silicon(IV) oxide (space group Pn-3m, No. 224) by r²SCAN => unit-cell volume 53.76 Å³, number of atoms in the cell 6
AuAg3 (space group R-3m, No. 166) by EAM (force field) => unit-cell volume (hexagonal axes, 12 atoms) 203.2 Å³, volume per atom 16.93 Å³
Mg2ZnSi3N6 (space group P31m, No. 157) by PET-OMAD-S (machine-learned potential) => volume of the unit cell 128.6 Å³, number of atoms in the cell 12
Ga3AlO6 (space group R3, No. 146) by AM05 => cell volume V (hexagonal axes) 286.3 Å³, number of atoms in the cell 30
hexagonal Gd2O3 (space group P-3m1) by MACE-MPA-0 (machine-learned potential) => unit cell volume 72.16 Å³, number of formula units Z 1, volume per atom 14.43 Å³
trilithium arsenide (space group P63/mmc, No. 194) by MACE-MPA-0 (machine-learned potential) => unit-cell volume (Z = 2) 130.4 Å³
LiFeNO4 (space group Pnma, No. 62) by DFT-LDA (remark: not the ground state) => cell volume 242.8 Å³, number of formula units Z 4
MnNiVO4 (space group Cmcm, No. 63) by PBE+U => cell volume V (28 atoms) 337.7 Å³